According to r²SCAN, FeCo3Pd3 in Imm2 (remark: doubtful: it relaxed to a cell whose proportions differ from the given one's by over 8%) has a volume of the unit cell (Z = 2) of 183.5 Å³.
According to PET-OMAD-S+D3(BJ) (machine-learned potential), Al4Se3S in P3m1, no. 156 has a volume of the unit cell of 180.2 Å³ and a number of formula units Z of 1.
At the HSE level, Ca2MgWO6 in P21/c, no. 14 shows a volume of the unit cell (Z = 2) of 231.2 Å³.
According to r2SCAN+U, CsPu2Cl6 in C2/m, no. 12 has a volume of the unit cell of 704.0 Å³, a number of atoms in the cell of 18 and a volume per atom of 39.11 Å³.